First-principles data

Formula	Space group	Method	Magnetic moment [μB/formula unit]
AcO4Ta	P2/c	r²SCAN	0.00
BrClMn	P2/m	r2SCAN+rVV10	0.00